Simulation summary

Task: estimate the DFT-r2SCAN result for rhombohedral CaHfS6Sc2 [R3, rhombohedral].
Answer: maximum thickness-shear electromechanical coupling coefficient k² 0.6 %, largest effective transverse piezoelectric coefficient of a clamped film 0.32 C/m² and maximum harvesting FOM (e_31,f)²/(ε_0ε_r) 0.6 GPa